DFT results

Formula & Symmetry & System & Method & Remark & Result \\
\hline
Ni3P2 & Cmcm, no. 63 & non-spin-polarized & r²SCAN+rVV10 & - & average volume per atom 12 Å^3/atom \\
NaGaN4H8 & P21/c, no. 14 & - & r²SCAN+rVV10 & - & energy above the hull (EAH) 1 meV per atom; atomisation energy per atom 3.44 eV per atom; calculated density 1.95 g/cm3 \\
Ga2V3Ti3 & R32, no. 155 & - & r²SCAN & - & formation energy from the elements -0.3 eV per atom \\
RuLaSi & P4/nmm, no. 129 & - & r²SCAN & - & bulk modulus B_0 70 GPa \\
Pt2ScY2 & P4/mbm, no. 127 & - & r²SCAN & - & electric field gradient V_zz at Y -5.40 ×10²¹ V/m²; η of the EFG at Y 0.93; electric field gradient V_zz at Sc 3.72 ×10²¹ V/m²; η of the EFG at Sc 0.00; abs(C_Q) for Sc 19.8 MHz; highest nuclear quadrupole resonance frequency of scandium 4.24 MHz \\
IrAsTe & Pmn21, no. 31 & - & r²SCAN & - & elastic-constant Debye temperature T_D 347.9 K \\
amorphous Ta48Ti27La25 oxide & - & - & r²SCAN+rVV10 & a learned potential made the glass; this method failed its lab check; its conductivities tend to be low & thermal conductivity at 600 K from Allen-Feldman theory 0.866 W/(m·K) \\
CaV0.375Sn0.625O3 & Pnma, no. 62 & random substitutional alloy & HSE & - & calculated band gap 2.6 eV \\